DFT results

SevenNet-l3i5 (machine-learned potential) predicts that PtPdSi2 (P21/m) has a volume of the conventional unit cell (Z = 2) of 122.6 Å³.
HSE06 gives NaScW2O8 (I-4) a unit-cell volume of 280.9 Å³, a number of atoms in the cell of 24 and a volume per atom of 11.70 Å³.
PET-OMat-S (machine-learned potential) gives CoTaNbSb3 (I212121) a unit-cell volume of 474.8 Å³ and a number of formula units Z of 4.
r2SCAN predicts that tetragonal ordered Zr3Ge0.5Si0.5 (P-4, no. 81) has a unit cell volume (32 atoms) of 670.1 Å³.
r2SCAN+rVV10 predicts that trigonal ZrSSe (P3m1, no. 156) has a unit-cell volume (Z = 1) of 72.75 Å³.
HSE06 predicts that orthorhombic TiCoSi (Pnma, no. 62) has a volume of the conventional unit cell (12 atoms) of 151.6 Å³.
r2SCAN+rVV10 predicts that PbZnO2 (P4mm) has a volume of the conventional unit cell of 64.38 Å³ and a number of formula units Z of 1.
r2SCAN+rVV10 gives cubic ordered VGe0.25Sn0.75 (P-43m, no. 215) (remark: not the ground state) a volume of the conventional unit cell of 228.3 Å³, a number of atoms in the cell of 8 and a volume per atom of 28.54 Å³.